DFT-HSE06 run on amorphous O66.67Zr33.33, Br replacing O (remark: this method missed its lab check; a learned potential made the glass) finished: standard deviation over sites of the vertical level above valence band (charge 0 to +1) = 0.38 eV